Computed values

CoPuO4 (Cmmm)
functional: r2SCAN+U
net magnetic moment μ: 0.0 μB/atom

Gd5Ge3C (#193)
functional: DFT-r2SCAN
net magnetic moment μ: 0.0 μB/atom